B2 HfCo (Pm-3m, #221) was studied in r2SCAN+rVV10, where its unit cell volume (2 atoms) equals 31.46 Å³.
Fr2TlAs (Amm2, #38) was studied in r2SCAN+rVV10, where its unit cell volume equals 354.9 Å³ and its number of formula units Z equals 2.
Within GFN1-xTB (tight binding), CaF2-type nickel disilicide is found to have a unit cell volume (12 atoms) of 179.4 Å³.
Within HSE06, ZrVCu2Pb4 (P4mm, #99) is found to have a unit cell volume (Z = 1) of 172.1 Å³.
Within MS2, mercuric sulfate (Pmn2_1, #31) is found to have a unit cell volume of 154.6 Å³ and a number of formula units Z of 2.
Within PET-OMAD-S (machine-learned potential), copper(II) oxide (P4_2/mmc, #131) is found to have a unit cell volume of 42.69 Å³, a number of formula units Z of 2 and a volume per atom of 10.67 Å³.
Within r2SCAN, In3GaAlP5 (Cm, #8) is found to have a unit cell volume of 469.1 Å³ and a number of formula units Z of 2.
Within r2SCAN, LaGe3Sb3Se9S3 (R3c, #161) is found to have a unit cell volume (hexagonal axes) of 3007 Å³ and a number of formula units Z of 6.
Within HSE06, Ni2ZnSn2Pb2 (Cm) is found to have a unit cell volume (14 atoms) of 290.0 Å³ and a volume per atom of 20.72 Å³.
Within MACE-MPA-0 (a learned potential that was trained on PBE), at its own relaxed structure and not DFT's, B2 ScCu (Pm-3m) is found to have a unit cell volume of 34.66 Å³ and a number of atoms in the cell of 2.
Within PBEsol, lead zinc tungstate (I4/m, #87) is found to have a unit cell volume (20 atoms) of 253.2 Å³.
Within rev-vdW-DF2, LiH2N (P-421m) is found to have a unit cell volume of 61.21 Å³ and a number of formula units Z of 2.
W4AlGa (Cmmm, #65) was studied in PET-MAD-S 1.6 (machine-learned potential), where its unit cell volume equals 185.7 Å³ and its number of formula units Z equals 2.
Within HSE06, Mg2AsN3 (Cmc21) is found to have a unit cell volume (Z = 4) of 287.3 Å³.
Pd2CuSn (P4/mmm, #123) was studied in PBEsol, where its unit cell volume equals 120.9 Å³ and its number of formula units Z equals 2.
Within PBEsol, rocksalt zinc(II) oxide is found to have a unit cell volume of 77.65 Å³, a number of atoms in the cell of 8 and a volume per atom of 9.707 Å³.
iridium(IV) sulfide (Pnma, #62) was studied in rVV10, where its unit cell volume (Z = 8) equals 422.4 Å³.
Within r2SCAN, thallic sulfide (P6_1, #169) is found to have a unit cell volume (30 atoms) of 847.8 Å³.
Within r2SCAN, LuScNi4 (F-43m) is found to have a unit cell volume (Z = 4) of 332.4 Å³.
Ni2Pt6GeSi3 (Pm, #6) was studied in LDA, where its unit cell volume equals 166.9 Å³, its number of formula units Z equals 1 and its volume per atom equals 13.91 Å³.
Fe3Al2Si3O12 (Ia-3d, #230) was studied in rev-vdW-DF2, where its unit cell volume equals 1542 Å³ and its number of formula units Z equals 8.
Within PET-OMat-S (machine-learned potential), Ti2CoCu (P4mm) is found to have a unit cell volume of 55.11 Å³ and a number of atoms in the cell of 4.
Within MACE-MPA-0 (machine-learned potential), lithium bismuthate (R-3, #148) is found to have a unit cell volume (hexagonal axes, Z = 6) of 390.2 Å³ and a volume per atom of 13.01 Å³.
Within r2SCAN, Y5ZrNbO12 (P1, #1) is found to have a unit cell volume of 251.6 Å³ and a number of formula units Z of 1.
Within r2SCAN, AuCu3-type YIn3 (Pm-3m, #221) is found to have a unit cell volume of 98.20 Å³, a number of formula units Z of 1 and a volume per atom of 24.55 Å³.
La2Ag4Zn3In (P-4m2, #115) was studied in r2SCAN, where its unit cell volume (10 atoms) equals 217.9 Å³ and its volume per atom equals 21.79 Å³.
rocksalt strontium sulphide was studied in optB86b-vdW, where its unit cell volume equals 216.2 Å³ and its number of atoms in the cell equals 8.
Within PBEsol, ZrTi3Si3Ge (Pm, #6) is found to have a unit cell volume of 124.1 Å³ and a number of formula units Z of 1.
Within SCAN+rVV10, LiCa4Al3N6 (Im-3m, #229) is found to have a unit cell volume (28 atoms) of 441.2 Å³.
Within r2SCAN-L, Ti2InB2 (Cmmm, #65) is found to have a unit cell volume of 127.2 Å³, a number of atoms in the cell of 10 and a volume per atom of 12.72 Å³.
Within SevenNet-l3i5+D3(BJ) (machine-learned potential), CdHgTe2 (P-4m2, #115) is found to have a unit cell volume of 139.9 Å³ and a number of formula units Z of 1.
Within MACE-MPA-0 (machine-learned potential), La3Al15Ti5O37 (Cc, #9) is found to have a unit cell volume (Z = 4) of 2572 Å³.